r²SCAN predicts that Ag4Zn5Sn (space group Immm) has an interband ε2 (3 eV) of 12 and an interband ε2 (5 eV) of 3.5.
r²SCAN gives TiSnO4 (space group Pnc2) a bulk modulus of 205 GPa.
HSE predicts that LaY4Te6 (space group Cmcm) has a calculated band gap of 0.0 eV.
r²SCAN predicts that LaPtAl2Ge (space group I4mm) has a quadrupole coupling size (Al) of 12.5 MHz, a highest NQR line (Al) of 3.54 MHz, a field gradient Vzz (Ge) of -1.47 ×10²¹ V/m², a field gradient's asymmetry (Ge) of 0.00, a quadrupole coupling size (Ge) of 6.97 MHz and a highest NQR line (Ge) of 1.16 MHz.